First-principles data

Cd3ZnTe4 [I-42m] was studied in r2SCAN+rVV10 and r2SCAN, where its maximum longitudinal piezoelectric coefficient e33* equals 0.08 C m⁻², its maximum longitudinal piezoelectric coefficient d33* equals 1.8 pC/N, its max. piezo charge constant d (shear mode) equals 3.2 pC/N, its magnitude of the hydrostatic piezoelectric strain constant equals 0.0 pC/N, its maximum longitudinal piezoelectric voltage coefficient g33* equals 19.1 mV m/N and its max. thickness-mode k² equals 0.1 %.
Cu2InAlTe4 [I-4] was studied in r2SCAN+rVV10 and r2SCAN, where its maximum longitudinal piezoelectric coefficient e33* equals 0.02 C m⁻², its maximum longitudinal piezoelectric coefficient d33* equals 0.4 pC/N, its max. piezo charge constant d (shear mode) equals 1.6 pC/N, its magnitude of the hydrostatic piezoelectric strain constant equals 0.0 pC/N, its maximum longitudinal piezoelectric voltage coefficient g33* equals 3.6 mV m/N and its max. thickness-mode k² equals 0.0 %.
Within r2SCAN+rVV10 and r2SCAN, Bi4Te3Se3 [R3m] is found to have a maximum longitudinal piezoelectric coefficient e33* of 0.26 C m⁻², a maximum longitudinal piezoelectric coefficient d33* of 8.4 pC/N, a max. piezo charge constant d (shear mode) of 15.0 pC/N, a magnitude of the hydrostatic piezoelectric strain constant of 6.6 pC/N, a maximum longitudinal piezoelectric voltage coefficient g33* of 48.1 mV m/N and a max. thickness-mode k² of 1.1 %.
YAuSe2 [Pmn21] was studied in r2SCAN+rVV10 and r2SCAN, where its maximum longitudinal piezoelectric coefficient e33* equals 0.90 C m⁻², its maximum longitudinal piezoelectric coefficient d33* equals 16.0 pC/N, its max. piezo charge constant d (shear mode) equals 35.5 pC/N, its magnitude of the hydrostatic piezoelectric strain constant equals 6.1 pC/N, its maximum longitudinal piezoelectric voltage coefficient g33* equals 70.4 mV m/N and its max. thickness-mode k² equals 5.1 %.
SrV3(BO3)4 [P1] was studied in PBEsol+U, where its maximum longitudinal piezoelectric coefficient e33* equals 0.76 C m⁻², its maximum longitudinal piezoelectric coefficient d33* equals 5.2 pC/N, its max. piezo charge constant d (shear mode) equals 12.0 pC/N, its magnitude of the hydrostatic piezoelectric strain constant equals 4.2 pC/N, its maximum longitudinal piezoelectric voltage coefficient g33* equals 38.8 mV m/N and its max. thickness-mode k² equals 1.7 %.
rhombohedral barium titanate was studied in DFT-r2SCAN, where its maximum longitudinal piezoelectric coefficient e33* equals 5.96 C m⁻², its maximum longitudinal piezoelectric coefficient d33* equals 164 pC/N, its max. piezo charge constant d (shear mode) equals 330 pC/N, its magnitude of the hydrostatic piezoelectric strain constant equals 23.6 pC/N, its maximum longitudinal piezoelectric voltage coefficient g33* equals 122 mV m/N and its max. thickness-mode k² equals 44.4 %.
KSnAs [P63mc] was studied in r2SCAN+rVV10 and r2SCAN, where its maximum longitudinal piezoelectric coefficient e33* equals 0.22 C m⁻², its maximum longitudinal piezoelectric coefficient d33* equals 4.4 pC/N, its max. piezo charge constant d (shear mode) equals 9.3 pC/N, its magnitude of the hydrostatic piezoelectric strain constant equals 4.4 pC/N, its maximum longitudinal piezoelectric voltage coefficient g33* equals 44.7 mV m/N and its max. thickness-mode k² equals 0.9 %.
Within DFT-r2SCAN, LaBiAl2O6 [Imm2] is found to have a maximum longitudinal piezoelectric coefficient e33* of 3.49 C m⁻², a maximum longitudinal piezoelectric coefficient d33* of 18.9 pC/N, a max. piezo charge constant d (shear mode) of 38.1 pC/N, a magnitude of the hydrostatic piezoelectric strain constant of 13.3 pC/N, a maximum longitudinal piezoelectric voltage coefficient g33* of 35.0 mV m/N and a max. thickness-mode k² of 10.8 %.
Li7SbO6 [R3] was studied in DFT-r2SCAN, where its maximum longitudinal piezoelectric coefficient e33* equals 0.58 C m⁻², its maximum longitudinal piezoelectric coefficient d33* equals 5.5 pC/N, its max. piezo charge constant d (shear mode) equals 10.2 pC/N, its magnitude of the hydrostatic piezoelectric strain constant equals 2.4 pC/N, its maximum longitudinal piezoelectric voltage coefficient g33* equals 67.0 mV m/N and its max. thickness-mode k² equals 2.5 %.
Eu3GaO6 [Cmc21] was studied in r2SCAN and HSE06, where its maximum longitudinal piezoelectric coefficient e33* equals 0.05 C m⁻², its maximum longitudinal piezoelectric coefficient d33* equals 1.0 pC/N, its max. piezo charge constant d (shear mode) equals 3.2 pC/N, its magnitude of the hydrostatic piezoelectric strain constant equals 1.2 pC/N, its maximum longitudinal piezoelectric voltage coefficient g33* equals 8.8 mV m/N and its max. thickness-mode k² equals 0.0 %.
Within DFT-r2SCAN, LiInRh4O8 [F-43m] is found to have a maximum longitudinal piezoelectric coefficient e33* of 0.28 C m⁻², a maximum longitudinal piezoelectric coefficient d33* of 2.4 pC/N, a max. piezo charge constant d (shear mode) of 4.2 pC/N, a magnitude of the hydrostatic piezoelectric strain constant of 0.0 pC/N, a maximum longitudinal piezoelectric voltage coefficient g33* of 24.9 mV m/N and a max. thickness-mode k² of 0.3 %.
Zn2GeSe4 [I-4] was studied in DFT-r2SCAN, where its maximum longitudinal piezoelectric coefficient e33* equals 0.10 C m⁻², its maximum longitudinal piezoelectric coefficient d33* equals 1.4 pC/N, its max. piezo charge constant d (shear mode) equals 2.8 pC/N, its magnitude of the hydrostatic piezoelectric strain constant equals 0.0 pC/N, its maximum longitudinal piezoelectric voltage coefficient g33* equals 15.5 mV m/N and its max. thickness-mode k² equals 0.1 %.
Within r2SCAN+U and HSE06, TaNbV2O6 [R3] is found to have a maximum longitudinal piezoelectric coefficient e33* of 0.63 C m⁻², a maximum longitudinal piezoelectric coefficient d33* of 3.1 pC/N, a max. piezo charge constant d (shear mode) of 6.0 pC/N, a magnitude of the hydrostatic piezoelectric strain constant of 1.4 pC/N, a maximum longitudinal piezoelectric voltage coefficient g33* of 18.4 mV m/N and a max. thickness-mode k² of 0.7 %.
CsLi(NH2)2 [P6222] was studied in DFT-r2SCAN, where its maximum longitudinal piezoelectric coefficient e33* equals 0.00 C m⁻², its maximum longitudinal piezoelectric coefficient d33* equals 0.0 pC/N, its magnitude of the hydrostatic piezoelectric strain constant equals 0.0 pC/N, its maximum longitudinal piezoelectric voltage coefficient g33* equals 0.0 mV m/N, its max. thickness-mode k² equals 0.0 % and its highest e31,f under substrate clamping equals 0.34 C m⁻².
Within r2SCAN+rVV10 and r2SCAN, GeSe2 [Fdd2] is found to have a maximum longitudinal piezoelectric coefficient e33* of 0.14 C m⁻², a maximum longitudinal piezoelectric coefficient d33* of 3.4 pC/N, a max. piezo charge constant d (shear mode) of 6.3 pC/N, a magnitude of the hydrostatic piezoelectric strain constant of 2.6 pC/N, a maximum longitudinal piezoelectric voltage coefficient g33* of 48.1 mV m/N and a max. thickness-mode k² of 0.7 %.
Lu3Y5O12 [P1] was studied in DFT-r2SCAN, where its maximum longitudinal piezoelectric coefficient e33* equals 0.06 C m⁻², its maximum longitudinal piezoelectric coefficient d33* equals 0.3 pC/N, its max. piezo charge constant d (shear mode) equals 0.4 pC/N, its magnitude of the hydrostatic piezoelectric strain constant equals 0.2 pC/N, its maximum longitudinal piezoelectric voltage coefficient g33* equals 2.4 mV m/N and its max. thickness-mode k² equals 0.0 %.